Computed values

Within DFT (r2SCAN), Cu2Mn2O7 (Fdd2) is found to have a mean spins with what they induce (Cu) of 0.73 μB and a mean spins with what they induce (Mn) of 1.73 μB.